Calculated properties

Ru5Co4 (I4/mmm), uniaxial strain ∥ [110]: +1%
functional: DFT (r2SCAN)
lattice constant a: 7.739 Å
lattice constant c: 3.651 Å
density: 11.26 g/cm³
mean distance to the nearest neighbour: 2.544 Å
shortest distance from Co to its first shell of neighbours: 2.537 Å
longest distance from Co to its first shell of neighbours: 2.601 Å

Pd8Al2Sb (C2/m)
functional: DFT (r2SCAN)
mean Bader basin volume (Pd): 17.4 Å³
mean Bader basin volume (Al): 5.9 Å³
mean Bader basin volume (Sb): 17.5 Å³